Calculated properties

| crystal | symmetry | functional | electronic specific heat coefficient γ calculated with r2SCAN [mJ/(mol K²)] |
|---|---|---|---|
| δ-AuSn | P63/mmc, #194 | r2SCAN with the coupling to phonons | 2.36 |
| N2TiZr | R-3m, #166 | r2SCAN with the coupling to phonons | 6.63 |
| Sc3AlO | Pm-3m | r2SCAN with the coupling to phonons | 10.63 |